Simulation summary

Within hybrid DFT (HSE06), Y2Co2Te (P-6m2, no. 187) (remark: doubtful) is found to have a cell volume (5 atoms) of 113.6 Å³.